According to r²SCAN+rVV10, RbNa<sub>2</sub>TlI<sub>4</sub> (P2/m) has a mean Bader atomic volume of rubidium of 29.0 Å^3, a mean Bader atomic volume of sodium of 10.5 Å^3, a mean Bader atomic volume of thallium of 34.6 Å^3 and a mean Bader atomic volume of iodine of 56.1 Å^3.
At the r2SCAN level, FeNi<sub>2</sub>Pt<sub>6</sub> (Fmmm) shows a mean Bader atomic volume of iron of 9.2 Å^3, a mean Bader atomic volume of nickel of 9.8 Å^3 and a mean Bader atomic volume of platinum of 16.2 Å^3.
According to r2SCAN, CoPd3Zn4 (P4/mmm) has a mean Bader atomic volume of cobalt of 12.8 Å^3, a mean Bader atomic volume of palladium of 16.5 Å^3 and a mean Bader atomic volume of zinc of 11.5 Å^3.
At the r2SCAN level, Mg2Ag3Zn2 (C2/m) shows a mean Bader atomic volume of magnesium of 6.1 Å^3, a mean Bader atomic volume of silver of 23.7 Å^3 and a mean Bader atomic volume of zinc of 16.9 Å^3.
At the r²SCAN+rVV10 level, Ga<sub>2</sub>Te<sub>2</sub>BrCl (Cm) shows a mean Bader atomic volume of gallium of 15.7 Å^3, a mean Bader atomic volume of tellurium of 42.9 Å^3, a mean Bader atomic volume of bromine of 38.2 Å^3 and a mean Bader atomic volume of chlorine of 34.3 Å^3.
According to r2SCAN, MgSiO3 (Pna21) has a mean Bader atomic volume of magnesium of 4.8 Å^3, a mean Bader atomic volume of silicon of 2.8 Å^3 and a mean Bader atomic volume of oxygen of 15.0 Å^3.
At the r2SCAN level, AcZnAsO (P4/nmm) shows a mean Bader atomic volume of actinium of 23.1 Å^3, a mean Bader atomic volume of zinc of 14.7 Å^3, a mean Bader atomic volume of arsenic of 29.6 Å^3 and a mean Bader atomic volume of oxygen of 14.2 Å^3.
According to r2SCAN, Ca<sub>2</sub>MnPd<sub>3</sub>As<sub>4</sub> (P-4m2) has a mean Bader atomic volume of calcium of 14.0 Å^3, a mean Bader atomic volume of manganese of 13.6 Å^3, a mean Bader atomic volume of palladium of 20.6 Å^3 and a mean Bader atomic volume of arsenic of 21.9 Å^3.
At the r2SCAN level, Nd2Sn2O7 (Fd-3m) shows a mean Bader atomic volume of neodymium of 16.3 Å^3, a mean Bader atomic volume of tin of 10.1 Å^3 and a mean Bader atomic volume of oxygen of 13.8 Å^3.
At the r2SCAN level, YNiB<sub>4</sub> (Pbam) shows a mean Bader atomic volume of yttrium of 12.3 Å^3, a mean Bader atomic volume of nickel of 10.2 Å^3 and a mean Bader atomic volume of boron of 8.8 Å^3.
According to r2SCAN, VAsO<sub>4</sub> (Pnna) has a mean Bader atomic volume of vanadium of 6.5 Å^3, a mean Bader atomic volume of arsenic of 14.8 Å^3 and a mean Bader atomic volume of oxygen of 12.6 Å^3.
At the r2SCAN level, TaNbO5 (Cc) shows a mean Bader atomic volume of tantalum of 9.2 Å^3, a mean Bader atomic volume of niobium of 9.9 Å^3 and a mean Bader atomic volume of oxygen of 14.4 Å^3.
According to r2SCAN, M-samarium orthotantalate has a mean Bader atomic volume of samarium of 14.6 Å^3, a mean Bader atomic volume of tantalum of 9.7 Å^3 and a mean Bader atomic volume of oxygen of 13.2 Å^3.
According to r²SCAN+rVV10, K<sub>3</sub>AgU<sub>2</sub>S<sub>6</sub> (C2/m) has a mean Bader atomic volume of potassium of 20.6 Å^3, a mean Bader atomic volume of silver of 20.8 Å^3, a mean Bader atomic volume of uranium of 19.6 Å^3 and a mean Bader atomic volume of sulfur of 30.7 Å^3.
According to r²SCAN+rVV10, Cs2BeSe2 (Cmmm) has a mean Bader atomic volume of cesium of 38.3 Å^3, a mean Bader atomic volume of beryllium of 3.4 Å^3 and a mean Bader atomic volume of selenium of 48.5 Å^3.
At the r2SCAN level, FrZn2F6 (P-31m) shows a mean Bader atomic volume of francium of 41.8 Å^3, a mean Bader atomic volume of zinc of 8.1 Å^3 and a mean Bader atomic volume of fluorine of 15.7 Å^3.